According to r2SCAN+rVV10, BaCuScTe<sub>2</sub>S (space group Cmcm, no. 63) has an energy above the ground-state hull of 24 meV atom⁻¹, a cohesive energy (E<sub>coh</sub>) of 4.64 eV atom⁻¹, a crystallographic density D<sub>x</sub> of 5.68 g/cm^3 and a DFT+SOC formation energy of -1.522 eV atom⁻¹.

At the r2SCAN+rVV10 level, C<sub>12</sub>H<sub>14</sub>ClN<sub>4</sub>O<sub>7</sub>Re (space group P-1, no. 2) shows an energy above the ground-state hull of 423 meV atom⁻¹, a cohesive energy (E<sub>coh</sub>) of 4.71 eV atom⁻¹, a crystallographic density D<sub>x</sub> of 2.21 g/cm^3 and a DFT+SOC formation energy of -0.251 eV atom⁻¹.

According to r2SCAN+rVV10, C<sub>14</sub>H<sub>10</sub>N<sub>2</sub>O<sub>2</sub> (space group P-1, no. 2) has an energy above the ground-state hull of 241 meV atom⁻¹, a cohesive energy (E<sub>coh</sub>) of 5.33 eV atom⁻¹ and a crystallographic density D<sub>x</sub> of 1.52 g/cm^3.

According to DFT-r2SCAN, Cs<sub>2</sub>RbGaO<sub>3</sub> (space group C2/m, no. 12) has an energy above the ground-state hull of 10 meV atom⁻¹, a cohesive energy (E<sub>coh</sub>) of 3.62 eV atom⁻¹ and a crystallographic density D<sub>x</sub> of 4.97 g/cm^3.

At the DFT-r2SCAN level, calcium hexafluorotitanate (space group R-3, no. 148) shows an energy above the ground-state hull of 0.0 meV atom⁻¹, a cohesive energy (E<sub>coh</sub>) of 5.42 eV atom⁻¹ and a crystallographic density D<sub>x</sub> of 2.58 g/cm^3.

At the r2SCAN+rVV10 level, RbAgSrI<sub>4</sub> (space group P2<sub>1</sub>/m, no. 11) shows an energy above the ground-state hull of 33 meV atom⁻¹, a cohesive energy (E<sub>coh</sub>) of 3.07 eV atom⁻¹, a crystallographic density D<sub>x</sub> of 4.65 g/cm^3 and a DFT+SOC formation energy of -1.370 eV atom⁻¹.

At the DFT-r2SCAN level, LiMgHgBi (space group F-43m) shows an energy above the ground-state hull of 70 meV atom⁻¹, a cohesive energy (E<sub>coh</sub>) of 1.84 eV atom⁻¹, a crystallographic density D<sub>x</sub> of 8.00 g/cm^3 and a DFT+SOC formation energy of -0.333 eV atom⁻¹.

According to DFT-r2SCAN, K<sub>3</sub>TiF<sub>8</sub> (space group Cmcm, no. 63) has an energy above the ground-state hull of 24 meV atom⁻¹, a cohesive energy (E<sub>coh</sub>) of 4.33 eV atom⁻¹ and a crystallographic density D<sub>x</sub> of 2.58 g/cm^3.

According to DFT-r2SCAN, K<sub>2</sub>FeC<sub>4</sub>O<sub>4</sub> (space group Fddd, no. 70) has an energy above the ground-state hull of 330 meV atom⁻¹, a cohesive energy (E<sub>coh</sub>) of 5.36 eV atom⁻¹ and a crystallographic density D<sub>x</sub> of 2.23 g/cm^3.

According to DFT-r2SCAN, CaBiAlO<sub>4</sub> (space group Cmcm, no. 63) has an energy above the ground-state hull of 104 meV atom⁻¹, a cohesive energy (E<sub>coh</sub>) of 5.26 eV atom⁻¹, a crystallographic density D<sub>x</sub> of 5.69 g/cm^3 and a DFT+SOC formation energy of -2.432 eV atom⁻¹.

According to r2SCAN+rVV10, In(SeO<sub>3</sub>)Cl (space group Pbca, no. 61) has an energy above the ground-state hull of 0.0 meV atom⁻¹, a cohesive energy (E<sub>coh</sub>) of 3.85 eV atom⁻¹ and a crystallographic density D<sub>x</sub> of 4.60 g/cm^3.

According to DFT-r2SCAN, AuIrS2 (space group R-3m) has an energy above the ground-state hull of 0.0 meV atom⁻¹, a cohesive energy (E<sub>coh</sub>) of 4.55 eV atom⁻¹, a crystallographic density D<sub>x</sub> of 9.79 g/cm^3 and a DFT+SOC formation energy of -0.431 eV atom⁻¹.

At the r2SCAN+rVV10 level, Cu<sub>2</sub>MnSnTe<sub>4</sub> (space group I-42m, no. 121) shows an energy above the ground-state hull of 23 meV atom⁻¹, a cohesive energy (E<sub>coh</sub>) of 3.40 eV atom⁻¹, a crystallographic density D<sub>x</sub> of 5.83 g/cm^3 and a DFT+SOC formation energy of -0.238 eV atom⁻¹.

At the r2SCAN+rVV10 level, C<sub>7</sub>H<sub>6</sub>BFO<sub>3</sub> (space group P-1, no. 2) shows an energy above the ground-state hull of 277 meV atom⁻¹, a cohesive energy (E<sub>coh</sub>) of 5.25 eV atom⁻¹ and a crystallographic density D<sub>x</sub> of 1.66 g/cm^3.

According to DFT-r2SCAN, Na<sub>3</sub>Li<sub>2</sub>AtO<sub>6</sub> (space group C2/m, no. 12) has an energy above the ground-state hull of 3 meV atom⁻¹, a crystallographic density D<sub>x</sub> of 4.78 g/cm^3 and a DFT+SOC formation energy of -1.369 eV atom⁻¹.

According to r2SCAN+rVV10, KLu(C<sub>2</sub>O<sub>4</sub>)<sub>2</sub>·4H<sub>2</sub>O (space group I4<sub>1</sub>/a, no. 88) has an energy above the ground-state hull of 31 meV atom⁻¹, a cohesive energy (E<sub>coh</sub>) of 4.95 eV atom⁻¹ and a crystallographic density D<sub>x</sub> of 2.79 g/cm^3.

At the DFT-r2SCAN level, Pb<sub>5</sub>(AsO<sub>4</sub>)<sub>3</sub>Cl (space group P6<sub>3</sub>/m, no. 176) shows an energy above the ground-state hull of 0.0 meV atom⁻¹, a cohesive energy (E<sub>coh</sub>) of 4.24 eV atom⁻¹, a crystallographic density D<sub>x</sub> of 7.25 g/cm^3 and a DFT+SOC formation energy of -1.392 eV atom⁻¹. Experiment gives Pb5(AsO4)3Cl (P63/m) a density of 7.28 g/cm³ (mimetesite).

According to r2SCAN+rVV10, NaHS<sub>4</sub> (space group P-1, no. 2) has an energy above the ground-state hull of 67 meV atom⁻¹, a cohesive energy (E<sub>coh</sub>) of 2.97 eV atom⁻¹ and a crystallographic density D<sub>x</sub> of 1.87 g/cm^3.

At the DFT-r2SCAN level, LiLaAmSbO<sub>6</sub> (space group P-1, no. 2) shows an energy above the ground-state hull of 27 meV atom⁻¹, a cohesive energy (E<sub>coh</sub>) of 5.44 eV atom⁻¹, a crystallographic density D<sub>x</sub> of 7.97 g/cm^3 and a DFT+SOC formation energy of -2.713 eV atom⁻¹.

At the r2SCAN+rVV10 level, beta-palladium(II) chloride (space group R-3, no. 148) shows an energy above the ground-state hull of 5 meV atom⁻¹, a cohesive energy (E<sub>coh</sub>) of 3.06 eV atom⁻¹ and a crystallographic density D<sub>x</sub> of 4.30 g/cm^3. Experimentally, PdCl2 (phase not stated) has a cohesive energy of 2.83 eV per atom (heats of formation) and a density of 4 g/cm³ (291 K).

According to r2SCAN+rVV10, CsHgTe (space group Immm) has an energy above the ground-state hull of 20 meV atom⁻¹, a cohesive energy (E<sub>coh</sub>) of 2.12 eV atom⁻¹, a crystallographic density D<sub>x</sub> of 6.39 g/cm^3 and a DFT+SOC formation energy of -0.789 eV atom⁻¹.

At the DFT-r2SCAN level, CaCrO<sub>4</sub>·H<sub>2</sub>O (space group Pbca, no. 61) shows an energy above the ground-state hull of 8 meV atom⁻¹, a cohesive energy (E<sub>coh</sub>) of 4.74 eV atom⁻¹ and a crystallographic density D<sub>x</sub> of 2.84 g/cm^3. In experiments on it, the density is 2.793 g/cm³ (single crystal).

At the r2SCAN+U level, NaUIBr<sub>4</sub> (space group C2/m, no. 12) shows an energy above the ground-state hull of 40 meV atom⁻¹ and a crystallographic density D<sub>x</sub> of 3.94 g/cm^3.

According to DFT-r2SCAN, Ag<sub>2</sub>ZrSeS<sub>2</sub> (space group C2/m, no. 12) has an energy above the ground-state hull of 78 meV atom⁻¹, a cohesive energy (E<sub>coh</sub>) of 4.20 eV atom⁻¹ and a crystallographic density D<sub>x</sub> of 5.43 g/cm^3.

According to DFT-r2SCAN, kosnarite (potassium zirconium phosphate) has an energy above the ground-state hull of 0.0 meV atom⁻¹, a cohesive energy (E<sub>coh</sub>) of 6.11 eV atom⁻¹ and a crystallographic density D<sub>x</sub> of 3.15 g/cm^3. Experimentally, it has a density of 3.22 g/cm³ (single crystal, X-ray density, X-ray diffraction).

At the r2SCAN+rVV10 level, Ag<sub>2</sub>ThCl<sub>6</sub> (space group Pnnm, no. 58) shows an energy above the ground-state hull of 51 meV atom⁻¹, a cohesive energy (E<sub>coh</sub>) of 3.97 eV atom⁻¹, a crystallographic density D<sub>x</sub> of 4.57 g/cm^3 and a DFT+SOC formation energy of -1.683 eV atom⁻¹.

At the r2SCAN+rVV10 level, Cs3SbSe3 (space group P213) shows an energy above the ground-state hull of 0.0 meV atom⁻¹, a cohesive energy (E<sub>coh</sub>) of 3.05 eV atom⁻¹, a crystallographic density D<sub>x</sub> of 4.29 g/cm^3 and a DFT+SOC formation energy of -1.159 eV atom⁻¹.

According to r2SCAN+rVV10, C<sub>14</sub>H<sub>14</sub>N<sub>2</sub>O<sub>5</sub> (space group P-1, no. 2) has an energy above the ground-state hull of 197 meV atom⁻¹, a cohesive energy (E<sub>coh</sub>) of 5.03 eV atom⁻¹ and a crystallographic density D<sub>x</sub> of 1.54 g/cm^3.

According to r2SCAN+U, BaCuHg<sub>2</sub>F<sub>8</sub> (space group P-1, no. 2) has an energy above the ground-state hull of 64 meV atom⁻¹, a crystallographic density D<sub>x</sub> of 6.83 g/cm^3 and a DFT+SOC formation energy of -2.275 eV atom⁻¹.

According to r2SCAN+U, Ba<sub>2</sub>CoPaO<sub>6</sub> (space group Fm-3m, no. 225) has an energy above the ground-state hull of 0.0 meV atom⁻¹, a crystallographic density D<sub>x</sub> of 7.83 g/cm^3 and a DFT+SOC formation energy of -3.029 eV atom⁻¹.

At the DFT-r2SCAN level, Ca<sub>3</sub>P<sub>6</sub>O<sub>6</sub>N<sub>8</sub> (space group P-3, no. 147) shows an energy above the ground-state hull of 4 meV atom⁻¹, a cohesive energy (E<sub>coh</sub>) of 5.28 eV atom⁻¹ and a crystallographic density D<sub>x</sub> of 3.24 g/cm^3.

According to r2SCAN+rVV10, tantalum tetrachloride (space group C2/m, no. 12) has an energy above the ground-state hull of 8 meV atom⁻¹, a cohesive energy (E<sub>coh</sub>) of 4.35 eV atom⁻¹, a crystallographic density D<sub>x</sub> of 4.43 g/cm^3 and a DFT+SOC formation energy of -1.626 eV atom⁻¹. In the lab, TaCl4 (C2/m) shows a density of 4.35 g/cm³ (monoclinic) and a formation enthalpy of -705 kJ/mol (monoclinic, 298 K).